Calculated properties

Ni3Zn4Ge4 in P-43m, No. 215; DFT-r2SCAN; shear modulus G: 33.9 GPa; Young modulus: 92.1 GPa
TaRuAs in Pnma, No. 62; DFT-r2SCAN; shear modulus G: 90.9 GPa; Young modulus: 243 GPa; Poisson ratio (ν): 0.34; mass per unit volume: 13 g/cm3; B: 251 GPa; universal anisotropy: 0.31